tetragonal Sb2Sr2CaCu2O8 [I4/mmm] / PBE+D3(BJ) / conventional cell volume (30 atoms): 423.3 Å³